Simulation summary

Al5CoW (P4/mmm, tetragonal) by DFT-PBEsol -> softest optical mode frequency at q = 0 (negative if unstable) 132.4 cm-1